Computed values

Nb5Ba2NaO15 (P4bm); r²SCAN shifted to the HSE06 gap; refractive index perpendicular to the c axis at 589 nm 2.24; nc(589 nm) 2.19; vs lab value: Nb5Ba2NaO15 (phase not stated): refractive index = 2.22 (at 630 nm, along c, 298 K); Nb5Ba2NaO15 (tungsten bronze): refractive index = 2.326 (in the basal plane)
RbH2SeI (Pmma); r²SCAN+rVV10 shifted to the HSE06 gap; refractive index n along [100] at λ = 589 nm 1.68; refractive index along the b axis at 589 nm 1.84; nc(589 nm) 1.85
Y4U2O11 (C2); r²SCAN+U shifted to the HSE06 gap; RI (589 nm, ⊥ bc plane) 2.10; refractive index along the b axis at 589 nm 2.13; nc(589 nm) 2.16
Rb2MnSnS4 (I-4); r²SCAN+rVV10 shifted to the HSE06 gap; refractive index perpendicular to the c axis at 589 nm 2.27; nc(589 nm) 2.12
ZnFeAlO4 (Imma); r²SCAN+U shifted to the HSE06 gap; refractive index n along [100] at λ = 589 nm 2.05; refractive index along the b axis at 589 nm 1.98; nc(589 nm) 2.02
ZnCs2Po2 (Ibam); r²SCAN+rVV10 shifted to the HSE06 gap; refractive index n along [100] at λ = 589 nm 2.58; refractive index along the b axis at 589 nm 2.61; nc(589 nm) 2.76
UInBa2S6 (P21/c); r²SCAN+rVV10 shifted to the HSE06 gap; RI at 589 nm (17° from the c axis) 2.62; refractive index along the b axis at 589 nm 2.63; index of refraction at 589 nm along a principal axis tilted 52° from a 2.64
ordered K0.75Na0.25Te (Immm); r²SCAN+rVV10 shifted to the HSE06 gap; refractive index n along [100] at λ = 589 nm 1.93; refractive index along the b axis at 589 nm 3.05; nc(589 nm) 1.98
Tl2BaS2 (R-3m); r²SCAN+rVV10 shifted to the HSE06 gap; refractive index perpendicular to the c axis at 589 nm 2.93; nc(589 nm) 3.02
CrB2F8 (C2/m); r²SCAN+U+rVV10 shifted to the HSE06 gap; refractive index along the b axis at 589 nm 1.38; index of refraction at 589 nm along a principal axis tilted 23° from a 1.40; RI at 589 nm (39° from the c axis) 1.41
MnBa2S3F2 (Pnma); r²SCAN shifted to the HSE06 gap; refractive index n along [100] at λ = 589 nm 0.81; refractive index along the b axis at 589 nm 2.60; nc(589 nm) 1.80
C7H5N3S2 (P21/c); r²SCAN+rVV10 shifted to the HSE06 gap; RI (λ = 589 nm, ⊥ ab plane) 1.68; refractive index n along [100] at λ = 589 nm 2.28; refractive index along the b axis at 589 nm 2.43
YDy3Li4S8 (R-3m); r²SCAN shifted to the HSE06 gap; refractive index perpendicular to the c axis at 589 nm 2.48; nc(589 nm) 2.37
Sn2Hg3Rb2S8 (P21/c); r²SCAN+rVV10 shifted to the HSE06 gap; RI at 589 nm (9° from the c axis) 2.33; refractive index along the b axis at 589 nm 2.35; refractive index (589 nm, nearly ⊥ bc plane) 2.44
AgNa4TeO6 (C2/c); r²SCAN shifted to the HSE06 gap; index of refraction at 589 nm along a principal axis tilted 17° from a 1.87; refractive index along the b axis at 589 nm 1.98; RI at 589 nm (30° from the c axis) 2.25
La3AuGeS7 (P63); r²SCAN shifted to the HSE06 gap; refractive index perpendicular to the c axis at 589 nm 2.80; nc(589 nm) 2.74
α-BiB3O6 (C2); r²SCAN shifted to the HSE06 gap+SOC; refractive index along the b axis at 589 nm 1.80; RI at 589 nm (52° from the c axis) 1.82; index of refraction at 589 nm along a principal axis tilted 37° from a 1.94; vs lab value: refractive index = 1.7585 (single crystal, least principal value)
LuBa2O3Br (P4/nmm); r²SCAN shifted to the HSE06 gap; refractive index perpendicular to the c axis at 589 nm 1.92; nc(589 nm) 1.96
SnMgK2Te4 (I-42m); r²SCAN+rVV10 shifted to the HSE06 gap; refractive index perpendicular to the c axis at 589 nm 2.81; nc(589 nm) 3.16
SnBa2S3F2 (Pnma); r²SCAN shifted to the HSE06 gap; refractive index n along [100] at λ = 589 nm 2.15; refractive index along the b axis at 589 nm 2.21; nc(589 nm) 2.07
ThCaRb2Se4 (P2/m); r²SCAN+rVV10 shifted to the HSE06 gap; RI at 589 nm (34° from the c axis) 2.25; refractive index along the b axis at 589 nm 2.37; index of refraction at 589 nm along a principal axis tilted 17° from a 2.38
MnPO3F·2H2O (P-1); r²SCAN+U+rVV10 shifted to the HSE06 gap; RI at 589 nm (21° from the c axis) 1.55; index of refraction at 589 nm along a principal axis tilted 32° from a 1.59; principal refractive index at 589 nm (23° from b) 1.60
C16H18ClN3O2 (P-1); r²SCAN+rVV10 shifted to the HSE06 gap; index of refraction at 589 nm along a principal axis tilted 3° from a 1.57; principal refractive index at 589 nm (40° from b) 1.92; RI at 589 nm (45° from the c axis) 2.16
HfSnBr6 (P-31c); r²SCAN+rVV10 shifted to the HSE06 gap; refractive index perpendicular to the c axis at 589 nm 2.34; nc(589 nm) 2.14